DFT results

Crystal & Space group & Method & Cell volume V [Å³] & Number of formula units Z & Volume per atom [Å³] \\
\hline
rock-salt ScP & Fm$\bar{3}$m & PET-OMat-S (machine-learned potential) & 150.6 & 4 & 18.83 \\
Mn2BiSb & P-6m2 & r²SCAN & 367.5 & 4 & 22.97 \\